Calculated properties

r2SCAN predicts that Hf2Ir2Au (P4/mbm) has a plasma energy of 4.08 eV, an rms band velocity at the Fermi level of 4.66 ×10⁵ m/s, an interconnect figure of merit ρλ of 15.2 ×10⁻¹⁶ Ω m², a minimum plasma energy ħω_p of 3.63 eV, a largest principal plasma frequency of 4.29 eV and a product of bulk resistivity and mean free path (ρ_0λ) along the optimal axis of 14.0 ×10⁻¹⁶ Ω m². r2SCAN predicts that Au4In3Sn (Pmm2) has a plasma energy of 6.69 eV, an rms band velocity at the Fermi level of 11.1 ×10⁵ m/s, an interconnect figure of merit ρλ of 12.7 ×10⁻¹⁶ Ω m², a minimum plasma energy ħω_p of 5.76 eV, a largest principal plasma frequency of 7.21 eV and a product of bulk resistivity and mean free path (ρ_0λ) along the optimal axis of 11.0 ×10⁻¹⁶ Ω m². r2SCAN predicts that CrAu14Al (Amm2) has a plasma energy of 5.32 eV, an rms band velocity at the Fermi level of 7.94 ×10⁵ m/s, an interconnect figure of merit ρλ of 14.9 ×10⁻¹⁶ Ω m², a minimum plasma energy ħω_p of 5.18 eV, a largest principal plasma frequency of 5.42 eV and a product of bulk resistivity and mean free path (ρ_0λ) along the optimal axis of 14.5 ×10⁻¹⁶ Ω m². r2SCAN gives Sr2Au2Zn (C2/m) a plasma energy of 3.18 eV, an rms band velocity at the Fermi level of 4.76 ×10⁵ m/s, an interconnect figure of merit ρλ of 24.7 ×10⁻¹⁶ Ω m², a minimum plasma energy ħω_p of 2.67 eV, a largest principal plasma frequency of 3.72 eV and a product of bulk resistivity and mean free path (ρ_0λ) along the optimal axis of 18.5 ×10⁻¹⁶ Ω m². r2SCAN predicts that Y3ScRu4 (P4/mmm) has a plasma energy of 6.25 eV, an rms band velocity at the Fermi level of 6.58 ×10⁵ m/s, an interconnect figure of merit ρλ of 8.90 ×10⁻¹⁶ Ω m², a minimum plasma energy ħω_p of 5.54 eV, a largest principal plasma frequency of 6.58 eV and a product of bulk resistivity and mean free path (ρ_0λ) along the optimal axis of 8.06 ×10⁻¹⁶ Ω m². r2SCAN gives NbRuRhGa (I-4m2) a plasma energy of 4.47 eV, an rms band velocity at the Fermi level of 6.19 ×10⁵ m/s, an interconnect figure of merit ρλ of 15.4 ×10⁻¹⁶ Ω m², a minimum plasma energy ħω_p of 1.72 eV, a largest principal plasma frequency of 7.36 eV and a product of bulk resistivity and mean free path (ρ_0λ) along the optimal axis of 5.73 ×10⁻¹⁶ Ω m². r2SCAN predicts that Zr10CuSn7 (P-31m) has a plasma energy of 2.41 eV, an rms band velocity at the Fermi level of 2.93 ×10⁵ m/s, an interconnect figure of merit ρλ of 26.7 ×10⁻¹⁶ Ω m², a minimum plasma energy ħω_p of 1.79 eV, a largest principal plasma frequency of 3.32 eV and a product of bulk resistivity and mean free path (ρ_0λ) along the optimal axis of 15.5 ×10⁻¹⁶ Ω m². r2SCAN predicts that Tb2Co2Al (Immm) has a plasma energy of 2.31 eV, an rms band velocity at the Fermi level of 2.37 ×10⁵ m/s, an interconnect figure of merit ρλ of 23.7 ×10⁻¹⁶ Ω m², a minimum plasma energy ħω_p of 2.24 eV, a largest principal plasma frequency of 2.39 eV and a product of bulk resistivity and mean free path (ρ_0λ) along the optimal axis of 22.7 ×10⁻¹⁶ Ω m². r2SCAN predicts that ZrCoC (P-62m) has a plasma energy of 1.94 eV, an rms band velocity at the Fermi level of 2.72 ×10⁵ m/s, an interconnect figure of merit ρλ of 38.5 ×10⁻¹⁶ Ω m², a minimum plasma energy ħω_p of 1.78 eV, a largest principal plasma frequency of 2.23 eV and a product of bulk resistivity and mean free path (ρ_0λ) along the optimal axis of 31.6 ×10⁻¹⁶ Ω m². r2SCAN gives SrLaRh5As2 (P4/mmm) a plasma energy of 3.78 eV, an rms band velocity at the Fermi level of 4.63 ×10⁵ m/s, an interconnect figure of merit ρλ of 18.6 ×10⁻¹⁶ Ω m², a minimum plasma energy ħω_p of 3.28 eV, a largest principal plasma frequency of 4.01 eV and a product of bulk resistivity and mean free path (ρ_0λ) along the optimal axis of 16.3 ×10⁻¹⁶ Ω m². r2SCAN+rVV10 gives Ag2Sn3Se8 (C2/m) a plasma energy of 1.51 eV, an rms band velocity at the Fermi level of 2.76 ×10⁵ m/s, an interconnect figure of merit ρλ of 61.6 ×10⁻¹⁶ Ω m², a minimum plasma energy ħω_p of 0.47 eV, a largest principal plasma frequency of 1.96 eV and a product of bulk resistivity and mean free path (ρ_0λ) along the optimal axis of 37.6 ×10⁻¹⁶ Ω m². r2SCAN predicts that Co2TiIn (Fm-3m) has a plasma energy of 3.64 eV, an rms band velocity at the Fermi level of 4.87 ×10⁵ m/s and an interconnect figure of merit ρλ of 19.1 ×10⁻¹⁶ Ω m². r2SCAN predicts that FeSi2 (Fm-3m) has a plasma energy of 5.47 eV, an rms band velocity at the Fermi level of 4.46 ×10⁵ m/s and an interconnect figure of merit ρλ of 8.44 ×10⁻¹⁶ Ω m². r2SCAN predicts that Zr2Mo3Ir (P6_3/mmc) has a plasma energy of 4.11 eV, an rms band velocity at the Fermi level of 3.69 ×10⁵ m/s, an interconnect figure of merit ρλ of 11.6 ×10⁻¹⁶ Ω m², a minimum plasma energy ħω_p of 4.03 eV, a largest principal plasma frequency of 4.27 eV and a product of bulk resistivity and mean free path (ρ_0λ) along the optimal axis of 10.1 ×10⁻¹⁶ Ω m². r2SCAN gives MgZrGe (Pnma) a plasma energy of 2.58 eV, an rms band velocity at the Fermi level of 3.67 ×10⁵ m/s, an interconnect figure of merit ρλ of 29.5 ×10⁻¹⁶ Ω m², a minimum plasma energy ħω_p of 2.28 eV, a largest principal plasma frequency of 2.76 eV and a product of bulk resistivity and mean free path (ρ_0λ) along the optimal axis of 26.3 ×10⁻¹⁶ Ω m². r2SCAN gives Sr3Pt7Ag2 (R-3m) a plasma energy of 3.34 eV, an rms band velocity at the Fermi level of 4.07 ×10⁵ m/s, an interconnect figure of merit ρλ of 19.6 ×10⁻¹⁶ Ω m², a minimum plasma energy ħω_p of 2.56 eV, a largest principal plasma frequency of 3.67 eV and a product of bulk resistivity and mean free path (ρ_0λ) along the optimal axis of 17.3 ×10⁻¹⁶ Ω m².